Computed values

3R-AlCuO₂ was studied in PET-OMat-S (machine-learned potential), where its unit cell volume (hexagonal axes, Z = 3) equals 122.4 Å³ and its volume per atom equals 10.20 Å³.
Within r²SCAN, Ag2Cu3 [R-3m] is found to have a cell volume (hexagonal axes) of 210.3 Å³ and a number of atoms in the cell of 15.